| crystal | symmetry | functional | avg. distance from Ga to its 10 NNs [Å] |
|---|---|---|---|
| orthorhombic ordered W2Al0.25Ga0.75 | Immm, orthorhombic | r²SCAN | 2.766 |